DFT results

| Formula | Symmetry | Theory | Result |
|---|---|---|---|
| trigonal K3Na(SeO4)2 | - | r²SCAN+rVV10 | unit cell volume (14 atoms) 214.8 Å³ |
| triclinic CoO(CO2)F | P-1 | r²SCAN+U+rVV10 | volume of the conventional unit cell 286.1 Å³; number of atoms in the cell 24 |
| tetragonal MnGaSi | I4/mmm | r2SCAN | unit cell volume 158.4 Å³; number of formula units Z 4 |
| rhombohedral TaAs2S2 | R3m | r²SCAN+D3 | volume of the unit cell (hexagonal axes) 317.1 Å³; number of formula units Z 3; volume per atom 21.14 Å³ |
| ZrV2Se4 | Cm | MACE-MPA-0 (machine-learned potential) | conventional cell volume (14 atoms) 289.5 Å³ |
| orthorhombic CuAu2Zn6 | Immm | r2SCAN | cell volume (18 atoms) 283.7 Å³ |
| monoclinic Mg2GeTiO6 | Cc | r2SCAN | unit cell volume (Z = 4) 481.9 Å³ |
| orthorhombic Lu2HfC2 | Immm | HSE06 | unit cell volume (10 atoms) 169.7 Å³ |